Computed values

[r2SCAN with HSE06 band edges] Ba₂Ga₆O₁₁ (barium gallium oxide) (space group Pnnm), vacant Ba site (Va_Ba), 4g position, fractional coordinates 0.03, 0.15, 0, growth environment where the defect forms most readily (remark: further charges may be stable): midgap formation energy = 2.00 eV
[r2SCAN+rVV10 with HSE06 band edges] CdI2-type HfSe₂, substitutional O impurity at the Se site (O_Se), at the chemical potential limit most favorable to the defect: midgap formation energy = 0.63 eV
[r2SCAN with HSE06 band edges] beta-NaGaO₂, native Na interstitial (Naᵢ), at the chemical potential limit most favorable to the defect: midgap formation energy = -0.54 eV
[r2SCAN+rVV10 with HSE06 band edges] ZrS₃ (zirconium sulfide) (space group P2₁/m), vacant S site (Va_S), lattice site 2e (0.03, 0.25, 0.83), growth environment where the defect forms most readily: midgap formation energy = 0.24 eV
[r2SCAN with HSE06 band edges] HfTiO₄ (hafnium titanium oxide) (space group P-1), vacant O site (Va_O), 2i site at (0.29, 0.04, 0.38), under the growth conditions most favorable for the defect (remark: further charges may be stable): midgap formation energy = -0.55 eV
[r2SCAN+rVV10 with HSE06 band edges] Zn2TeSe (space group R3m), Se on Zn's site, site 3a at 0 0 0, in the growth that favours it most: midgap formation energy = 2.55 eV
[r2SCAN with HSE06 band edges] Al2 Cu2 S3 Se1 (space group C2), substitutional Mg impurity at the Cu site (Mg_Cu), at the chemical potential limit most favorable to the defect: midgap formation energy = 0.85 eV
[r2SCAN with HSE06 band edges] AlTaO4 (space group Pbcn), Mg on Al's site, in the growth that favours it most: midgap formation energy = 0.36 eV
[r2SCAN with HSE06 band edges] CuNbO₃ (copper niobium oxide) (space group P2₁/c), native Cu interstitial (Cuᵢ), at the chemical potential limit most favorable to the defect: midgap formation energy = 2.08 eV
[r2SCAN with HSE06 band edges] Cu3N (space group Pm-3m), interstitial N, in equilibrium with the phases into which the crystal would decompose (remark: further charges may be stable): midgap formation energy = 3.88 eV
[r2SCAN with HSE06 band edges] SrSc₂S₄ (strontium scandium sulfide) (space group Pnma), substitutional Sm impurity at the Sr site (Sm_Sr), at the chemical potential limit most favorable to the defect: midgap formation energy = -0.76 eV
[r2SCAN+rVV10 with HSE06 band edges] YAgTe₂ (yttrium silver telluride) (space group P-42₁m), Ag on the Y site (Ag_Y), at the chemical potential limit most favorable to the defect (remark: further charges may be stable): midgap formation energy = 0.23 eV
[r2SCAN with HSE06 band edges] wurtzite ZnO (space group P63mc), Sb on Zn's site, in the growth that favours it most (remark: further charges may be stable): midgap formation energy = 0.58 eV
[r2SCAN with HSE06 band edges] SrSiO3 (space group P-1), O vacancy, site 2i at 0.43 0.37 0.4, in the growth that favours it most (remark: further charges may be stable): midgap formation energy = 1.26 eV
[r2SCAN with HSE06 band edges] chalcopyrite CuBSe₂, substitutional F impurity at the Se site (F_Se), at the chemical potential limit most favorable to the defect: midgap formation energy = 2.13 eV
[r2SCAN+rVV10 with HSE06 band edges] HfS₂ (hafnium sulfide) (space group R-3m), substitutional Al impurity at the Hf site (Al_Hf), at the chemical potential limit most favorable to the defect: midgap formation energy = 0.92 eV